Formula; Space group; Method; Conventional cell volume (Z = 1) [Å³]; Volume per atom [Å³]
Ge3Ga3Sb3SeS2; P31m; MACE-MPA-0+D3(BJ) (machine-learned potential); 318.1; 26.51